DFT results

Mg6SiSb2Te (P2_1)
functional: GGA-PBE
unit cell volume: 569.0 Å³
number of formula units Z: 2

Ba2AuN (R3m)
functional: GGA-PBEsol
unit cell volume (hexagonal axes, 12 atoms): 320.1 Å³

LiBeBN2 (Cccm)
functional: r2SCANh
unit cell volume: 194.2 Å³
number of formula units Z: 4
volume per atom: 9.710 Å³

Sc4CoAl3 (P4/mmm)
functional: r²SCAN
unit cell volume: 147.0 Å³
number of formula units Z: 1
volume per atom: 18.37 Å³

Ba3Ta2O5N2 (Cmc2_1)
functional: r2SCANh
unit cell volume: 734.9 Å³
number of formula units Z: 4
volume per atom: 15.31 Å³

YPdP (P6_3/mmc)
functional: HSE06
unit cell volume: 111.8 Å³
number of formula units Z: 2
volume per atom: 18.64 Å³

Ba2RuNbO6 (P4/mmm)
functional: MACE-MPA-0 (machine-learned potential)
unit cell volume: 140.4 Å³
number of formula units Z: 1

ZrIrAgAl (F-43m)
functional: mBEEF
unit cell volume: 264.1 Å³
number of formula units Z: 4